B3LYP predicts that Cs2SO4 (Pnma) (remark: the highest polar mode's) has a zone-centre transverse optical phonon frequency of 1116 1/cm.